Compound & Case & Method & Remark & Surface ionization energy [eV] \\
\hline
TiLiSi2O6 pyroxene(001) surface & film 7.4 angstroms in thickness & PBEsol & doubtful & 5.16 \\